Calculated properties

LaAuN (P4/nmm, tetragonal) by PET-MAD-S 1.6 (machine-learned potential) (remark: without LO-TO splitting) => maximum zone-center phonon frequency (no LO-TO splitting) 415 cm^-1
CaAu10Sn (Pmmm, orthorhombic) by r²SCAN => mean atomic volume 21 Å³/atom
CuGaI4 (I-4, tetragonal), at 300 kelvin by r2SCAN+rVV10 => heat-carrier mean free path (median) 15 nm, median speed of heat-carrying phonons 1.3 km s⁻¹, median lifetime of the phonons responsible for heat conduction 11 ps
Tl2CuPdCl6 (I4/mmm) by r²SCAN => calculated electronic band gap 0.0 eV
Ti5NbIr6 (Immm, orthorhombic), neutral N at an interstitial site (N_i), cell size N_atoms = 24 by MVS (remark: doubtful: the average over energy may be far from the value at the Fermi level itself, and can even change the other way) => electronic DOS in a window of about ±0.4 eV centered on the Fermi energy 0.471 states/eV per atom
SeS (selenium monosulfide) (P1, triclinic), external pressure of 6 GPa by r2SCAN+D3(BJ) (remark: doubtful) => harmonic average of the effective mass of holes over crystal directions 0.251 mₑ
MoRu6Al5 (011) surface (Immm, orthorhombic), top layer half a layer of Ru, then Al, Ru, Al, Ru and Mo by r²SCAN => work function 4.2 eV
Ba5Re3O15F (P63cm) by r²SCAN => valence-band separation E_v1 − E_v2 0.00 eV
Ba2Ir3Al9 (Cmcm, orthorhombic) by r²SCAN => ε″ (interband, 0.5 eV) 30, ε″ (interband, 0.75 eV) 19, ε″ (interband, 1 eV) 16, ε″ (interband, 1.25 eV) 18, ε″ (interband, 1.5 eV) 18, ε″ (interband, 2 eV) 18
Ta2MoS2Se4 (P3m1, trigonal) by r²SCAN => electronic DOS in a window of about ±0.2 eV centered on the Fermi energy 0.510 states/eV per atom
RuIrP (F-43m) by r²SCAN => mean Bader atomic volume of ruthenium 14.3 Å³, mean Bader atomic volume of iridium 17.0 Å³, mean Bader atomic volume of phosphorus 10.9 Å³
V6RhSn (Pm-3) by r²SCAN => N_3d(E_F) of V in states/(eV·V atom) 0.96, N_4d(E_F) of Rh in states/(eV·Rh atom) 0.44, N_5s(E_F) of Sn in states/(eV·Sn atom) 0.026, N_5p(E_F) of Sn in states/(eV·Sn atom) 0.14